formula; symmetry; theory; remark; calculated Eg(surface, semilocal) [eV]
orthorhombic LaInO3; Pnma; a search for surface states (r2SCAN); may differ on a face or cut of like energy; 2.77
BeB12N2; R-3m, rhombohedral; a search for surface states (r2SCAN+rVV10); "may differ on a face or cut of like energy; the crystal distorts in a learned potential"; 0.52